First-principles data

PET-MAD-S 1.6 (machine-learned potential) run on AgIn2AlF6 (Fm-3m, #225) finished: cell volume = 607.0 Å³, number of formula units Z = 4
r2SCAN run on CaMgSe2 (P4/mmm, #123) finished: cell volume V (4 atoms) = 94.25 Å³
r²SCAN+rVV10 run on LiH4WNS4 (I-4, #82) finished: cell volume (22 atoms) = 368.6 Å³
HSE06 run on W2CuNi (P4/mmm, #123) finished: conventional cell volume (4 atoms) = 53.51 Å³
r2SCAN run on NiCuAl5 (Cm) finished: unit cell volume (14 atoms) = 199.6 Å³
GFN1-xTB (tight binding) run on WMoSSe3 (P3m1, #156) finished: volume of the conventional unit cell = 112.6 Å³, number of atoms in the cell = 6
r²SCAN+D4 run on TiNb2Te6 (C2/m, #12) finished: unit cell volume = 498.2 Å³, number of atoms in the cell = 18, volume per atom = 27.68 Å³
PBE run on Si9Ge3N16 (P1) finished: cell volume (28 atoms) = 313.2 Å³, volume per atom = 11.19 Å³
PBEsol run on Mg2Pb3GeSn2Te8 (C2/m, #12) finished: conventional cell volume = 959.7 Å³, number of atoms in the cell = 32
PBEsol run on Hg2CrAl3O8 (R-3m, #166) finished: volume of the conventional unit cell (hexagonal axes) = 462.2 Å³, number of formula units Z = 3
rVV10 run on PtSe (R-3m, #166) finished: unit cell volume (hexagonal axes) = 250.0 Å³, number of atoms in the cell = 12
r2SCAN run on PdAl4F15 (C2/c, #15) finished: cell volume (80 atoms) = 882.4 Å³, volume per atom = 11.03 Å³
LDA run on RuSF (P3m1, #156) finished: unit cell volume = 42.81 Å³, number of formula units Z = 1
r2SCAN run on Y4ZrAl5 (P4/mmm, #123) finished: conventional cell volume (Z = 1) = 225.7 Å³, volume per atom = 22.57 Å³
r2SCAN run on Zr4FeCo (I422, #97) finished: cell volume V (Z = 2) = 224.9 Å³
PBEsol run on SrSi2 (P4132) finished: cell volume V (Z = 4) = 274.3 Å³
MACE-MPA-0 (machine-learned potential) run on KLaHfBiO6 (F-43m, #216) finished: unit-cell volume = 607.9 Å³, number of formula units Z = 4, volume per atom = 15.20 Å³
PBEsol run on Ac2SeTeH2 (P-3m1, #164) finished: unit cell volume = 136.3 Å³, number of atoms in the cell = 6
r2SCAN run on Y2MgPd4Ge3 (P-4m2, #115) finished: cell volume = 185.5 Å³, number of atoms in the cell = 10
PBE+D3(BJ) run on AuO2 (Cmcm, #63) finished: volume of the conventional unit cell = 167.0 Å³, number of formula units Z = 4, volume per atom = 13.92 Å³
r²SCAN+D4 run on honeycomb Na2IrO3 finished: cell volume V (Z = 4) = 267.8 Å³
SevenNet-l3i5 (machine-learned potential) run on Na2Zn2PSb (P4mm, #99) finished: unit-cell volume (6 atoms) = 131.4 Å³, volume per atom = 21.90 Å³
PBEsol run on HfTiWC2 (R3m, #160) finished: unit cell volume (hexagonal axes, Z = 3) = 184.3 Å³
r²SCAN+U+rVV10 run on Pb9Ti5O28 (Cmmm, #65) finished: unit cell volume (Z = 2) = 1057 Å³